Computed values

formula, symmetry, functional, result
BaCrSiS4, I-4, r2SCAN+rVV10, volume of the unit cell (Z = 2) 342.7 Å³
LiHf2Al3, R-3m, DFT (r2SCAN), volume of the unit cell (hexagonal axes) 307.1 Å³; number of atoms in the cell 18
PbHgI4, P3m1, PBEsol+D3, volume of the unit cell 219.2 Å³; number of atoms in the cell 6
ZrIrSb, F-43m, DFT (PBEsol), volume of the unit cell (12 atoms) 248.9 Å³
Ba8Sr23ScO32, P4/mmm, PBE0, volume of the unit cell (Z = 1) 1149 Å³
Ga2Al2N3As, Pmm2, hybrid DFT (HSE06), volume of the unit cell (8 atoms) 105.9 Å³; volume per atom 13.23 Å³
(Br2)(NH3)2, C2/m, r2SCAN+D4, volume of the unit cell 253.2 Å³; number of atoms in the cell 20
SnSiO4, Cmmm, DFT-LDA, volume of the unit cell 118.2 Å³; number of formula units Z 2